formula; symmetry; theory; relative energy vs. the sphalerite-type polymorph [meV/atom]
ordered Si0.5Ge0.5; P-6m2, hexagonal; DFT-LDA; 6.84